DFT results

Compound; Symmetry; Theory; Result
tetragonal Ti4Ta4TeSe3; #107; HSE06+D3(BJ); unit cell volume (24 atoms) 420.4 Å³
tetragonal K2ReBr6; #87; r2SCAN+rVV10; unit cell volume (18 atoms) 544.7 Å³
CsCl-type RuAl; -; rVV10; unit cell volume (2 atoms) 27.64 Å³
VZrC2; P4/nmm; DFT (PBEsol); "unit cell volume 87.09 Å³; number of formula units Z 2"
orthorhombic V3WC4; #42; DFT (PBEsol); "unit cell volume 301.1 Å³; number of atoms in the cell 32; volume per atom 9.409 Å³"
Pb2FeNbO6; P4/mmm; SevenNet-0 (machine-learned potential); "unit cell volume 133.5 Å³; number of formula units Z 1; volume per atom 13.35 Å³"
tetragonal Mg2Rh; #139; OFR2; "unit cell volume 99.24 Å³; number of formula units Z 2; volume per atom 16.54 Å³"
rhombohedral Cd5Hg2Te7; #160; r2SCAN meta-GGA; unit cell volume (hexagonal axes, Z = 3) 1485 Å³
tetragonal VPd5P; #123; r2SCAN meta-GGA; "unit cell volume 103.9 Å³; number of atoms in the cell 7"
Ag2CdGeSe4; Pc; r2SCAN+rVV10; "unit cell volume (16 atoms) 415.4 Å³; volume per atom 25.96 Å³"
tetragonal Zn2Ta2NF11; #123; HSE06 hybrid DFT; unit cell volume (16 atoms) 255.8 Å³
cubic AuZnAs; #216; AM05; "unit cell volume 227.9 Å³; number of atoms in the cell 12; volume per atom 18.99 Å³"
trigonal KCuHgSiTe4; #144; r2SCAN meta-GGA; "unit cell volume (24 atoms) 768.2 Å³; volume per atom 32.01 Å³"
rhombohedral Tl4Y3ScS8; #166; r2SCAN+rVV10; unit cell volume (hexagonal axes, Z = 3) 1202 Å³
tetragonal Cu6TaVS8; #115; HSE06 hybrid DFT; "unit cell volume 336.2 Å³; number of formula units Z 1"
TiW2O6; P21; r2SCAN+U; unit cell volume (36 atoms) 406.4 Å³
tetragonal Nb2VSi2; #127; r2SCAN meta-GGA; "unit cell volume 149.7 Å³; number of atoms in the cell 10"
hexagonal Mo3AsP2; #187; DFT (PBEsol); "unit cell volume 87.95 Å³; number of atoms in the cell 6"
cubic MoRu2Al; #225; DFT-LDA; unit cell volume (Z = 4) 217.7 Å³
rutile GeO2; #136; PET-OMAD-S (machine-learned potential); "unit cell volume 56.52 Å³; number of formula units Z 2"
monoclinic Sn2Zn3SSe4; #8; DFT (PBEsol); "unit cell volume 427.8 Å³; number of formula units Z 2; volume per atom 21.39 Å³"
TaAg8; I4/mmm; PET-OMat-S (machine-learned potential); "unit cell volume 320.9 Å³; number of atoms in the cell 18"
monoclinic Ti5Ge; #12; r2SCAN meta-GGA; "unit cell volume (12 atoms) 198.8 Å³; volume per atom 16.57 Å³"
hexagonal TiSiC2; #186; SevenNet-l3i5+D3(BJ) (machine-learned potential); "unit cell volume (Z = 2) 93.49 Å³; volume per atom 11.69 Å³"
monoclinic Cu2ZrS3; #8; PET-MAD-S 1.6 (machine-learned potential); "unit cell volume 212.2 Å³; number of formula units Z 2"
tetragonal SrLaRu2Si2; #99; PET-OMAD-S (machine-learned potential); "unit cell volume (6 atoms) 127.3 Å³; volume per atom 21.22 Å³"
PtMoSe4; P-3m1; rev-vdW-DF2; unit cell volume (6 atoms) 126.6 Å³
tetragonal BaMg2Sb2; #139; DFT (PBEsol); "unit cell volume 297.6 Å³; number of formula units Z 2"
GdAg14Cd6InSn6Te14Se14; C2; r2SCAN+rVV10; "unit cell volume 3362 Å³; number of formula units Z 2"
LaW2As5; P21/c; r2SCAN+rVV10; "unit cell volume (32 atoms) 671.7 Å³; volume per atom 20.99 Å³"
orthorhombic Cu3In2Bi; #38; DFT (PBEsol); "unit cell volume (12 atoms) 227.7 Å³; volume per atom 18.98 Å³"
tetragonal LaSc2In3; #123; DFT (PBEsol); unit cell volume (6 atoms) 144.6 Å³